Computed values

compound & space group & case & functional & WF [eV] \\
\hline
(201̄)-oriented InNiBa surface & C2/m & top layer Ba, then In & r²SCAN & 2.1 \\
(100)-oriented SnAg₆Mg surface & P4/mmm & - & r²SCAN & 4.5 \\
(0001)-oriented hexagonal PbPt surface & - & top layer a half layer of Pt, then Pb & r²SCAN & 4.2 \\
(100)-oriented V₂Se surface & C2/m & top layer Se, then V & r²SCAN & 4.1 \\
InPtRhHf & - & (100) film, thickness ≈ 8 Å & GGA-PBEsol & 4.4 \\
Sr3CuFe2O8 & Pmmm & (100) surface, ending in CuFe2O6 over Sr3O2 & r²SCAN & 6.1 \\
La4IrSe2S & P2/m & (10-1) surface, ending in La2SeS over La2IrSe & r2SCAN+rVV10 & 2.3 \\
(0001)-oriented ZrNiAl-type SnPdLa surface & - & top layer La₃Pd, then Pd₂Sn₃ & r²SCAN & 3.0 \\
(001)-oriented Hf₅S₈ surface & C2/m & top layer 2 S, then 3 Hf & r²SCAN & 4.1 \\
Mg2NiCu3 & R-3m & (01-12) surface, ending in half a plane of Mg over NiCu & r²SCAN & 4.0 \\
(001)-oriented ordered Hf₁.₅Zr₀.₅Ga surface & Fmm2 & top layer Zr, then 2 Ga & r²SCAN & 3.3 \\
(101)-oriented ZnAu₂AgMg₂Sc₂ surface & P4̄m2 & top layer 2 Mg, then 2 Au & r²SCAN & 3.5 \\
(110)-oriented AlCrV₂ surface & F4̄3m & - & r²SCAN & 4.8 \\
(001)-oriented AuCa₂Si₂ surface & Immm & - & r²SCAN & 2.3 \\
(100)-oriented NiCo₃Mn₄ surface & I4/mmm & 6.0-Å-thick slab & r²SCAN & 4.4 \\
Ce4Tm11S22 & C2/m & (001) surface, ending in half a plane of S over S and 2 S & r²SCAN & 4.4 \\
(013)-oriented CuTiGe surface & Pnma & - & r²SCAN & 4.3 \\
(110)-oriented Pd₂AsSe surface & P2₁/c & - & r²SCAN & 5.0 \\
Zr6N & P-31m & (2-1-12) surface & r²SCAN & 3.2 \\
(0001)-oriented Zn₂Sc surface & P6₃/mmc & top layer 3 Zn, then Sc & r²SCAN & 4.7 \\
(101)-oriented Sn₂Ru₄TaLu surface & I4₁/amd & - & r²SCAN & 3.7 \\
(101̄0)-oriented FeMnSi surface & P6̄2m & 10.9-Å-thick slab & GGA-PBEsol & 4.6 \\
(100)-oriented AlY₅ surface & P4/mmm & top layer Y₂Al, then 3 Y & r²SCAN & 3.1 \\
(101̄4)-oriented Gd₂KH₂S₂ surface & R3̄m & - & r²SCAN & 2.8 \\
(111)-oriented Al₆HfLi surface & P4/mmm & - & r²SCAN & 4.1 \\
(213̄0)-oriented Fe₃Hf₂Si surface & P6₃/mmc & - & r2SCAN+rVV10 & 4.1 \\
LaPt2ZnSi & P4/nmm & (100) surface, ending in LaPt2ZnSi over LaPt2ZnSi & r²SCAN & 3.6 \\
(001)-oriented Pt₃CaSi₂ surface & C2/m & - & r²SCAN & 3.1 \\
Ag₃Au₄Pd & - & (100) film, ~10 Å thick ({110} of the parent tetragonal lattice) & GGA-PBEsol & 4.9 \\
(110)-oriented Cu₃BiSe₄ surface & I4̄2m & top layer a half layer of Se, then 2 Cu & r²SCAN & 5.5 \\
(211)-oriented Cu₂BiO₄ surface & I4₁/a & top layer O, then Cu & r²SCAN & 5.6 \\
(001)-oriented L10 PtNi surface & P4/mmm & top layer Ni, then Pt & r²SCAN & 4.8 \\